Calculated properties

compound, space group, system, method, result
C11H17Cl3O4, P2_1, -, r²SCAN+rVV10, hole effective mass along [010] 4.6 m0
Ni8Zn, I4/mmm, under uniaxial strain of +2% in the [110] direction, r2SCAN, net spin moment 0.5 Bohr magnetons per atom
MgInGaSe4, I-4, -, GW (G₀W₀@r²SCAN), computed energy band gap 3.2 eV
ZrAu3Zn2, P-3m1, -, r2SCAN, small-sphere absorption in water over the 400–700 nm range 17 μm²/μm³; small-sphere absorption in water over the 700–1350 nm range 4.6 μm²/μm³
KGdZnTe3, Cmcm, -, r²SCAN+rVV10, formation energy from the elements -1.3 eV per atom
Rb2ZnSnTe4, I-42m, under uniaxial strain of -1% in the [001] direction, HSE06, average electron effective mass 0.35 m0
K6O2Se, P-31m, -, r2SCAN, softest optical mode frequency at q = 0 (negative if unstable) 22.72 1/cm
Ti5Mo4Pd, P4/mmm, -, r2SCAN, unscreened plasma energy of the conduction electrons 5.22 eV; smallest principal value of unscreened ħω_p 3.56 eV; lowest plasmon energy ħω_pl 10.98 eV; −ε1/ε2 at 633 nm 0.24; solar energy absorption of an opaque layer 33 %; luminous transmittance of a 10 nm thick film 23 %